Computed values

Ag5S6Sr2Y (space group No. 12), point defect Mg_Y, in the growth limit that most favours this defect | r2SCAN with HSE06 band edges | formation energy with Fermi level in mid gap 0.20 eV